{"formula": "orthorhombic KBaFeO3", "sg": "No. 64", "xc": "r²SCAN+U", "root-mean-square displacement of K along one axis at 298 K [Å]": 0.139, "root-mean-square displacement of Ba along one axis at 298 K [Å]": 0.098, "root-mean-square displacement of Fe along one axis at 298 K [Å]": 0.085, "root-mean-square displacement of O along one axis at 298 K [Å]": 0.124}
{"formula": "Mg3SeS2", "sg": "Immm", "xc": "DFT (r2SCAN)", "root-mean-square displacement of Mg along one axis at 298 K [Å]": 0.099, "root-mean-square displacement of Se along one axis at 298 K [Å]": 0.081, "root-mean-square displacement of S along one axis at 298 K [Å]": 0.083}
{"formula": "K2AgCaBr5", "sg": "Cmc21", "xc": "r²SCAN+rVV10", "root-mean-square displacement of K along one axis at 298 K [Å]": 0.180, "root-mean-square displacement of Ag along one axis at 298 K [Å]": 0.280, "root-mean-square displacement of Ca along one axis at 298 K [Å]": 0.141, "root-mean-square displacement of Br along one axis at 298 K [Å]": 0.161}
{"formula": "tetragonal CuCoAlO4", "sg": "No. 91", "xc": "r²SCAN+U", "root-mean-square displacement of Cu along one axis at 298 K [Å]": 0.057, "root-mean-square displacement of Co along one axis at 298 K [Å]": 0.065, "root-mean-square displacement of Al along one axis at 298 K [Å]": 0.060, "root-mean-square displacement of O along one axis at 298 K [Å]": 0.066}
{"formula": "cubic perovskite CsHgF3", "xc": "DFT (r2SCAN)", "root-mean-square displacement of Cs along one axis at 298 K [Å]": 0.142, "root-mean-square displacement of Hg along one axis at 298 K [Å]": 0.096, "root-mean-square displacement of F along one axis at 298 K [Å]": 0.187}
{"formula": "monoclinic Ca2NbMoO6", "sg": "No. 14", "xc": "r²SCAN+U", "root-mean-square displacement of Ca along one axis at 298 K [Å]": 0.084, "root-mean-square displacement of Nb along one axis at 298 K [Å]": 0.055, "root-mean-square displacement of Mo along one axis at 298 K [Å]": 0.053, "root-mean-square displacement of O along one axis at 298 K [Å]": 0.081}
{"formula": "cubic Zn4Se3S", "sg": "No. 215", "xc": "DFT (r2SCAN)", "root-mean-square displacement of Zn along one axis at 298 K [Å]": 0.109, "root-mean-square displacement of Se along one axis at 298 K [Å]": 0.094, "root-mean-square displacement of S along one axis at 298 K [Å]": 0.093}
{"formula": "rhombohedral Rb2Hg(SeO3)2", "sg": "No. 166", "xc": "DFT (r2SCAN)", "root-mean-square displacement of Rb along one axis at 298 K [Å]": 0.143, "root-mean-square displacement of Hg along one axis at 298 K [Å]": 0.122, "root-mean-square displacement of Se along one axis at 298 K [Å]": 0.118, "root-mean-square displacement of O along one axis at 298 K [Å]": 0.154}
{"formula": "trigonal Mg5MnSb4", "sg": "No. 156", "xc": "r²SCAN+rVV10", "root-mean-square displacement of Mg along one axis at 298 K [Å]": 0.141, "root-mean-square displacement of Mn along one axis at 298 K [Å]": 0.132, "root-mean-square displacement of Sb along one axis at 298 K [Å]": 0.121}
{"formula": "tetragonal Ag4TeO5", "sg": "No. 87", "xc": "DFT (r2SCAN)", "root-mean-square displacement of Ag along one axis at 298 K [Å]": 0.120, "root-mean-square displacement of Te along one axis at 298 K [Å]": 0.075, "root-mean-square displacement of O along one axis at 298 K [Å]": 0.126}
{"formula": "trigonal ThCu2P2", "sg": "No. 164", "xc": "DFT (r2SCAN)", "root-mean-square displacement of Th along one axis at 298 K [Å]": 0.069, "root-mean-square displacement of Cu along one axis at 298 K [Å]": 0.102, "root-mean-square displacement of P along one axis at 298 K [Å]": 0.076}
{"formula": "cubic Li4(BH4)(NH2)3", "sg": "No. 199", "xc": "DFT (r2SCAN)", "root-mean-square displacement of Li along one axis at 298 K [Å]": 0.152, "root-mean-square displacement of B along one axis at 298 K [Å]": 0.142, "root-mean-square displacement of N along one axis at 298 K [Å]": 0.133, "root-mean-square displacement of H along one axis at 298 K [Å]": 0.222}
{"formula": "MgSnTe2", "sg": "P3m1", "xc": "r²SCAN+rVV10", "root-mean-square displacement of Mg along one axis at 298 K [Å]": 0.138, "root-mean-square displacement of Sn along one axis at 298 K [Å]": 0.142, "root-mean-square displacement of Te along one axis at 298 K [Å]": 0.130}
{"formula": "cubic In3AlSb4", "sg": "No. 215", "xc": "r²SCAN+rVV10", "root-mean-square displacement of In along one axis at 298 K [Å]": 0.123, "root-mean-square displacement of Al along one axis at 298 K [Å]": 0.116, "root-mean-square displacement of Sb along one axis at 298 K [Å]": 0.112}
{"formula": "orthorhombic Er2SiO4Se", "sg": "No. 57", "xc": "DFT (r2SCAN)", "root-mean-square displacement of Er along one axis at 298 K [Å]": 0.072, "root-mean-square displacement of Si along one axis at 298 K [Å]": 0.059, "root-mean-square displacement of O along one axis at 298 K [Å]": 0.074, "root-mean-square displacement of Se along one axis at 298 K [Å]": 0.083}
{"formula": "monoclinic V3Si2O8", "sg": "No. 7", "xc": "r²SCAN+U", "root-mean-square displacement of V along one axis at 298 K [Å]": 0.061, "root-mean-square displacement of Si along one axis at 298 K [Å]": 0.056, "root-mean-square displacement of O along one axis at 298 K [Å]": 0.069}
{"formula": "tetragonal BiGaAlSe4", "sg": "No. 126", "xc": "r²SCAN+rVV10", "root-mean-square displacement of Bi along one axis at 298 K [Å]": 0.115, "root-mean-square displacement of Ga along one axis at 298 K [Å]": 0.113, "root-mean-square displacement of Al along one axis at 298 K [Å]": 0.107, "root-mean-square displacement of Se along one axis at 298 K [Å]": 0.110}
{"formula": "cubic AlP", "xc": "DFT (r2SCAN)", "root-mean-square displacement of Al along one axis at 298 K [Å]": 0.083, "root-mean-square displacement of P along one axis at 298 K [Å]": 0.079}
{"formula": "triclinic CuFe2(AsO4)2(OH)2", "sg": "No. 2", "xc": "r²SCAN+U", "root-mean-square displacement of Cu along one axis at 298 K [Å]": 0.087, "root-mean-square displacement of Fe along one axis at 298 K [Å]": 0.076, "root-mean-square displacement of H along one axis at 298 K [Å]": 0.163, "root-mean-square displacement of As along one axis at 298 K [Å]": 0.072, "root-mean-square displacement of O along one axis at 298 K [Å]": 0.097}
{"formula": "hexagonal Ba3GaN3", "sg": "No. 176", "xc": "DFT (r2SCAN)", "root-mean-square displacement of Ba along one axis at 298 K [Å]": 0.106, "root-mean-square displacement of Ga along one axis at 298 K [Å]": 0.097, "root-mean-square displacement of N along one axis at 298 K [Å]": 0.116}
{"formula": "monoclinic FeB4O7", "sg": "No. 11", "xc": "r²SCAN+U", "root-mean-square displacement of Fe along one axis at 298 K [Å]": 0.068, "root-mean-square displacement of B along one axis at 298 K [Å]": 0.059, "root-mean-square displacement of O along one axis at 298 K [Å]": 0.061}
{"formula": "LiEuP4O12", "sg": "C2/c", "xc": "DFT (r2SCAN)", "root-mean-square displacement of Li along one axis at 298 K [Å]": 0.115, "root-mean-square displacement of Eu along one axis at 298 K [Å]": 0.083, "root-mean-square displacement of P along one axis at 298 K [Å]": 0.081, "root-mean-square displacement of O along one axis at 298 K [Å]": 0.108}
{"formula": "pyroxene NaGe2VO6", "xc": "r²SCAN+U", "root-mean-square displacement of Na along one axis at 298 K [Å]": 0.110, "root-mean-square displacement of Ge along one axis at 298 K [Å]": 0.066, "root-mean-square displacement of V along one axis at 298 K [Å]": 0.065, "root-mean-square displacement of O along one axis at 298 K [Å]": 0.087}
{"formula": "γ-Nb4N3", "sg": "No. 139", "xc": "DFT (r2SCAN)", "root-mean-square displacement of Nb along one axis at 298 K [Å]": 0.060, "root-mean-square displacement of N along one axis at 298 K [Å]": 0.064}